Calculated properties

r²SCAN gives CoPt2 in No. 139 a product of resistivity and electron mean free path along the least favourable axis of 14.1 ×10⁻¹⁶ Ω m² and a degree of transport spin polarisation of 35 %.

r²SCAN gives Mg3AuZn2 in No. 123 a product of resistivity and electron mean free path along the least favourable axis of 11.2 ×10⁻¹⁶ Ω m².